First-principles data

Calculations on CoCuAu8 (Cmmm) with hybrid DFT (HSE06) (remark: not the ground state) yield a spin polarization near the Fermi level of -10.97 % and a largest on-site spin moment of 2.584 μ_B. Calculations on V_Gd (q = 0) in hexagonal gadolinium(III) hydride (P-3c1) (supercell of 24 atoms) with hybrid DFT (HSE06) (remark: doubtful) yield a spin polarization near the Fermi level of 19.57 %. Calculations on MnWPt10 (C2/m) with AM05 (remark: not the ground state) yield a spin polarization near the Fermi level of 6.90 % and a largest on-site spin moment of 3.796 μ_B. Calculations on Pt_Ru in NbRuCoAg (Pmmm) (x_Pt = 25%) with vdW-DF-cx (remark: doubtful: the average over energy may be far from the value at the Fermi level itself, and can even change the other way) yield a spin polarization near the Fermi level of -18.59 %. With DFT (PBEsol), we obtain for anti-ThCr2Si2-type Er2BiO2 (I4/mmm) a spin polarization near the Fermi level of -94.43 % and a largest on-site spin moment of 2.715 μ_B. Calculations on MnNbAl (P63/mmc) with DFT (PBEsol) yield a spin polarization near the Fermi level of -22.78 %, a Voigt–Reuss–Hill shear modulus of 62.97 GPa, a VRH Young's modulus of 165.8 GPa, an elastic stiffness coefficient c11 of 257.1 GPa, an elastic stiffness coefficient c12 of 122.4 GPa and an elastic stiffness coefficient c13 of 78.68 GPa.